Calculated properties

Within r²SCAN, Ba5Sn2As in I4/mcm is found to have a number of electrons outside the atoms per formula unit of 0.17.

Within r²SCAN, Y₃Ag₄ in I4/mmm is found to have a number of electrons outside the atoms per formula unit of 0.21.